Ca3O2Se (space group P-3m1, trigonal) was studied in SevenNet-0 (machine-learned potential), where its bulk modulus B equals 67 GPa.
Ni3RhAl4 (space group Im-3m, cubic) was studied in PET-OMAD-S (machine-learned potential), where its bulk modulus B equals 166 GPa.
Na2UTiO6 (space group P21/c, monoclinic) was studied in r2SCAN, where its bulk modulus B equals 114 GPa.
Within PBEsol, ZnTe is found to have a bulk modulus B of 51 GPa. Measurements on it find a bulk modulus of 51 GPa (zincblende).